Computed values

According to r2SCAN, a (1 1 0)-oriented GdCu2O4 surface [#15] (top layer a half layer of Cu, then GdO) has an E_surf of 1.9 J/m^2.
At the r2SCAN+rVV10 with HSE06 band edges level, I4/m Ta4N5(001) on P63/mmc MnTe(11-20) (remark: this method failed a lab check: a barrier's change between two metals on one substrate) shows a Schottky barrier Φn of 0.60 eV and a Schottky barrier Φp of 0.46 eV.
At the r2SCAN level, Sr2AgIn6 [C2/m] shows a N(EF) of 0.34 per eV per atom.
At the HSE06 level, K6AuH2F3 [#12] shows a computed bandgap energy of 3.4 eV.
According to r2SCAN, Sc2Ni3PtGa2 [#156] has a mean Bader effective charge QB of Sc of 1.62 e, a mean Bader effective charge QB of Ni of -0.68 e, a mean Bader effective charge QB of Pt of -1.51 e and a mean Bader effective charge QB of Ga of 0.15 e.
According to Boltzmann equation in r2SCAN, with S's mass set to 127.6, Cs2S2 [#71] (temperature: 300, mass of: S, mass: 127.6) has a relative coherence contribution to the lattice thermal conductivity at 300 K (BTE, r2SCAN, one element's mass changed) of 6.58 %, a relative weight of four-phonon processes in the scattering of heat-conducting phonons at 300 K after changing the mass of one atomic species (r2SCAN Boltzmann transport) of 15.1 %, a mean free path Λ50 at which the normalized cumulative κ_lat reaches 0.5 (r²SCAN BTE, one element's mass modified, T = 300 K) of 16.3 nm, a r2SCAN phonon thermal conductivity in the a direction at 300 K from Boltzmann transport theory with one element's mass artificially altered of 1.35 W/m-K, a b-direction κph at 300 K from the Peierls–Boltzmann equation at the r²SCAN level, with one element assigned a different atomic mass of 0.70 W/m-K and a lattice thermal conductivity along the c axis at 300 K (BTE, r2SCAN, one element's mass modified) of 0.73 W/m-K.
At the r2SCAN level, brownmillerite-type Sr2In2O5 shows a bulk modulus K of 111 GPa.
According to HSE06 + spin-orbit coupling, the interface of In0.1875Al0.125Ga0.6875As with In0.75Al0.1875Ga0.0625As0.75Sb0.25 on InP(001) has a conduction band offset (In0.75Al0.1875Ga0.0625As0.75Sb0.25 relative to In0.1875Al0.125Ga0.6875As) of -0.0684 eV, a valence band offset (In0.1875Al0.125Ga0.6875As relative to In0.75Al0.1875Ga0.0625As0.75Sb0.25) of -0.265 eV, a computed band gap of In0.1875Al0.125Ga0.6875As of 0.819 eV and a computed band gap of In0.75Al0.1875Ga0.0625As0.75Sb0.25 of 0.486 eV.
At the r2SCAN level, Li4CrFe3O8 [#10] shows a computed bandgap energy of 0.4 eV.
At the r2SCAN level, V5Ni [#65] shows an E_f of -0.1 eV atom⁻¹.
According to r2SCAN, olivine-type Mg2SiSe4 has a mean longitudinal optical phonon energy of 37 meV.
According to r2SCAN, Pd6As2Se [C2/m] has an abs. cross section per particle volume (small sphere in water, 400–700 nm) of 19 μm²/μm³ and an abs. cross section per particle volume (small sphere in water, 700–1350 nm) of 5.1 μm²/μm³.
At the r2SCAN+U level, Nb3MoO8 [#8] shows an E_f of -2.7 eV atom⁻¹.
According to PBEsol, ZnCdMnNbO6 [#1] (magnetic moments reversed on every other (100) plane) has a maximum local spin moment of 3.202 μB and an energy relative to the FM-initialized state of -8.42 meV per Mn atom.
At the PBEsol level, Mo2Rh [#227] shows a min. optical phonon freq. at Γ (imag. as negative) of 74.97 cm^-1.
At the HSE06+D3 level, As8Se3S9 [#2] shows an E_f of -0.1 eV atom⁻¹.
At the r2SCAN level, Gd2HgS4 [#227] (remark: without scattering by spins) shows a lattice thermal conductivity κa at 300 K from r2SCAN BTE calculations of 1.34 W/m-K, a b-axis κl at T = 300 K obtained by solving the BTE with the r²SCAN functional of 1.34 W/m-K, a lattice thermal conductivity along the c axis at 300 K (BTE, r2SCAN) of 1.34 W/m-K, a directionally averaged lattice thermal conductivity κl at 300 K for a monoisotopic composition (Peierls–Boltzmann equation, r2SCAN) of 1.35 W/m-K and a r2SCAN Boltzmann-transport lattice thermal conductivity κl along the best-conducting direction at 300 K of 1.34 W/m-K.
At the BLYP level, V2NbGa2 [#127] (remark: doubtful: it includes the strain energy of another functional's geometry) shows an E_f of 0.0 eV atom⁻¹.
At the r2SCAN+rVV10 level, LiAuI6 [#2] shows a quadrupole asymmetry parameter for lithium of 0.61.
At the HSE06 level, SrMnGe [P4/nmm] shows a computed minimum direct energy gap of 0.28 eV.
At the r2SCAN level, SrCu2(BO3)2 [I-42m] shows an energy above hull (E_hull) of 35 meV per atom, an atomization energy per atom of 5.65 eV atom⁻¹ and a ρ_calc of 4.08 g/cm³. Experimentally, SrCu2(BO3)2 (I-42m) has a density of 4.1 g/cm³ (tetragonal).
According to HSE06, Ag2MnAuCl6 [#1] has a computed minimum direct energy gap of 0.20 eV.
According to r2SCAN shifted to the HSE06 gap, Tl2Ti(IO3)6 [R-3] has a n⊥c (λ = 589 nm) of 2.18 and a real part of the refractive index for E ∥ c at 589 nm of 2.24.
At the r2SCAN level, TlAsSe2 [#14] shows an E_f of -0.3 eV atom⁻¹.
According to r2SCAN+U+rVV10, WICl3 [#12] has an energy above hull (E_hull) of 116 meV per atom and a ρ_calc of 4.87 g/cm³.
At the r2SCAN level, the neutral calcium vacancy (V_{Ca}) in chalcopyrite CaGeN2 (in the calcium-rich limit) shows a formation energy before geometry optimization of 7.26 eV.
According to r2SCAN, Mg3Au4In7 [#12] has a bare Drude plasma energy of 5.92 eV, a minimum unscreened plasma energy over polarizations of 5.39 eV, a first (lowest) plasmon energy of 11.14 eV, a localized surface plasmon resonance quality factor −ε1/ε2 at 633 nm of 1.2, a total solar absorptance of an opaque surface of 19 % and a daylight transmittance of a 10 nm film of 16 %.
At the HSE06 level, Zn5TeS4 [#119] shows a computed bandgap energy of 2.1 eV.
According to r2SCAN, InAu3O6 [#2] (remark: doubtful: two programs disagree under PBEsol) has a mean distance to the closest neighbouring atom of 2.005 Å.
At the r2SCAN level, Y4RhAg3 [P4/mmm] shows a mean Y Bader volume of 16.5 Å³, a mean Rh Bader volume of 28.2 Å³ and a mean Ag Bader volume of 29.4 Å³.
At the r2SCAN+rVV10 level, C12H12AgN5O5S [#2] shows a cell volume per atom of 10 Å3/atom.
According to r2SCAN+rVV10, Fe(H2PO2)3 [#148] has a square root of the per-axis mean-square displacement (MSD) of Fe at 298 K of 0.103 Å, a square root of the per-axis mean-square displacement (MSD) of H at 298 K of 0.179 Å, a square root of the per-axis mean-square displacement (MSD) of P at 298 K of 0.104 Å and a square root of the per-axis mean-square displacement (MSD) of O at 298 K of 0.127 Å.